DFT results

Formula; Symmetry; Case; Method; Enthalpy of formation [eV/atom]
Sn2PO4; C2, no. 5; -; r2SCAN+rVV10; -1.78
LaLu0.125Sc0.875O3; Pnma, no. 62; chemically disordered alloy; r²SCAN; -3.82